First-principles data

Within r²SCAN+rVV10, Pb2SiSe4 (space group P2_1/c) is found to have an average Bader charge of Pb of 0.98 e, an average Bader charge of Si of 2.23 e and an average Bader charge of Se of -1.05 e.
TiNb3Mo (space group Cm) was studied in DFT-r2SCAN, where its lightness (L*) equals 81, its CIELAB a* equals 1, its b* equals 2 and its C*ab equals 2.
Within r²SCAN+rVV10, KCdGeBr5 (space group C2/c) is found to have an electron effective mass me* at 2° from the (001) normal of 0.44 m_0, a b-axis electron effective mass of 0.77 m_0 and an electron effective mass me* at 2° from a of 0.93 m_0.
Substitutional Mo on the vanadium site in zircon-type scandium vanadate (space group I4_1/amd) was studied in r²SCAN with HSE06 band edges (remark: further charges may be stable), where its emission bandwidth at 300 K for hole capture by a center of charge 0 equals 0.72 eV.
Within RPA@r²SCAN, TiNbAu (space group P-3m1) is found to have an E_f of -0.24 eV/atom.
AgZnRhF6 (space group P-31c) was studied in DFT-r2SCAN, where its rms displacement of F along c at 298 K equals 0.155 angstrom and its square root of the mean-square displacement (MSD) of F along an axis normal to c at 298 K equals 0.131 angstrom.
Within evGW0@r²SCAN, Ga2Al3PAs4 (space group Imm2) is found to have a theoretical energy band gap of 2.03 eV.
Within DFT-HSE06, CuPdSn2S6 (space group Cm) is found to have a maximum atom-resolved spin moment of 0.430 Bohr magnetons.
Ba4Mg3Zn (space group P4/mmm) was studied in PET-OMAD-S (machine-learned potential), where its elastic modulus C44 equals 16.25 GPa, its Voigt-Reuss-Hill Poisson ratio ν_VRH equals 0.248, its speed of sound (longitudinal, polycrystalline) equals 2.891 km s⁻¹, its polycrystalline transverse sound velocity equals 1.673 km s⁻¹ and its Debye temperature from elastic constants equals 165.7 K.
Within DFT-r2SCAN, BaCu2Zn (space group R-3m) is found to have a lightness (L*) of 82, a CIELAB a* of 2, a b* of 6 and a C*ab of 7.
Within DFT-HSE06, Li2Al2SeS3 (space group C2) is found to have a minimum optical phonon frequency ω_min at the Γ point (imaginary modes negative) of 109.6 cm-1.
LiGeBS4 (space group I-4) (temperature: 300, grain: 20) was studied in DFT-HSE06, where its maximum directional lattice thermal conductivity κ_lat at T = 300 K (BTE with HSE06 force constants) equals 14.12 W/(m K), its mean lattice contribution to the thermal conductivity at 300 K with all elements monoisotopic (Boltzmann equation, HSE06) equals 12.52 W/(m K), its fraction of the scattering of heat-carrying phonons arising from four-phonon (4ph) processes in an HSE06 Boltzmann transport calculation at 300 K equals 8.0 %, its MFP below which phonons contribute 50% of κ_lat at 300 K (HSE06, BTE) equals 81.2 nm, its aa component of the lattice thermal conductivity tensor at 300 K (phonon Boltzmann equation, DFT-HSE06) equals 11.29 W/(m K) and its κph,b (300 K, HSE06 BTE) equals 11.29 W/(m K).
Within r²SCAN+rVV10, C14H13IN2PdS (space group P-1) is found to have a NN Pd–I separation of 2.60 angstrom.
Within DFT-r2SCAN, Nb2Au (space group P4/nmm) is found to have a R(450 nm) of 56 %, a R(550 nm) of 56 %, a R(633 nm) of 60 % and a R(650 nm) of 61 %.
C16H10ZnN4O2 (space group P-1) (+2.4% uniaxial strain along [100]) was studied in rVV10 (remark: doubtful: the cell isn't fully relaxed), where its orientationally averaged effective hole mass (harmonic average) equals 2.941 m_0, its strain energy per atom equals 0.072 meV atom⁻¹ and its uniaxial tensile stress (negative in compression) equals 0.086 GPa.
CsUTiTe5 (space group Pmma) was studied in r²SCAN+rVV10, where its total DOS at the Fermi energy calculated with SOC equals 0.30 per eV per atom.
Fe3Ni3C2 (space group P312) (2 + 2 superlattice) was studied in DFT-PBEsol, where its theoretical energy band gap equals 0.00 eV.
KNaN (space group C2/m) was studied in r²SCAN+rVV10, where its volume per atom equals 29.3 Å3/atom.
Within r²SCAN+rVV10 with HSE06 band edges, the B vacancy in h-boron nitride (in the growth that favours it most) (remark: The perfect crystal gains by a distortion that a defect or a carrier set off in another calculation, so it is probably unstable at 0 K, and these numbers are for the undistorted form) is found to have a defect formation energy ΔHD,q (q = -3, EF = EV) of 19.91 eV.
Cu(HSeO3)2·2H2O (space group P2_1/c) was studied in r²SCAN+U+rVV10, where its average Bader charge of Cu equals 1.29 e, its average Bader charge of H equals 0.64 e, its average Bader charge of Se equals 2.10 e and its average Bader charge of O equals -1.16 e.
Within a dielectric-dependent hybrid+SOC, PbSnO3/KTa0.25Sb0.75O3 on PbSnO3(001) (remark: this method failed a lab check: barrier for electrons) is found to have a barrier height for electrons going from PbSnO3 to KTa0.25Sb0.75O3 of -1.417 eV.
Within DFT-r2SCAN, Y5MgCu4 (space group P4/mmm) is found to have a maximum ρλ over the transport axes of 18.0 ×10⁻¹⁶ Ω m².
LaHg2 (space group P6/mmm) was studied in DFT-r2SCAN, where its maximum on-site magnetic moment equals 0.12 Bohr magnetons, its magnetisation μ0M equals 0.03 T, its abs((N_↑ − N_↓)/(N_↑ + N_↓)) at EF equals 22 % and its energy advantage of parallel spin alignment over the best alternative arrangement equals 7 meV per magnetic atom.
Within r²SCAN+rVV10, a disordered solid solution of AgGaTeS (space group I-42d) is found to have a mixing enthalpy ΔH_mix of 35.6 meV atom⁻¹, a mixing enthalpy interaction parameter of 0.284 eV per shared site, a density of 5.53 g cm⁻³ and an excess volume relative to Vegard's law of -0.4 %.
Within DFT-PBEsol, EuOs2P2 (space group I4/mmm) is found to have an ωp for majority-spin electrons of 2.4 eV, an EPC constant λ (majority spin) of 0.13, a minority-spin plasma energy of 2.7 eV, a minority-spin DOS at EF of 0.19 per eV per atom and a minority-spin electron-phonon coupling constant λ of 0.40.
Within DFT-r2SCAN, Hg2GePbP4 (space group I-4) is found to have an E_f of 0.09 eV/atom.
Within SG4, Sr4AlGa5 (space group Amm2) is found to have a density of electronic states g(E) within roughly 0.4 eV on either side of the Fermi level of 0.614 states/eV per atom.
Within DFT-r2SCAN, SrCu2Ga (space group R-3m) is found to have a Sr root mean square displacement (1D RMSD) at 298 K of 0.118 angstrom, a Cu root mean square displacement (1D RMSD) at 298 K of 0.100 angstrom and a Ga root mean square displacement (1D RMSD) at 298 K of 0.114 angstrom.
Within GW (G0W0@r²SCAN), AlBO3 (aluminum orthoborate) (space group P-62c) is found to have a theoretical energy band gap of 9.62 eV.
CoMnO4 (space group C2/m) was studied in DFT-HSE06, where its theoretical energy band gap equals 2.42 eV.
C9H7NOS2 (space group P2_1/c) was studied in r²SCAN+rVV10, where its E_f equals -0.08 eV/atom.
Within DFT-r2SCAN, AcCuOsO6 (space group P1) is found to have an electron effective mass of 4.10 m_0.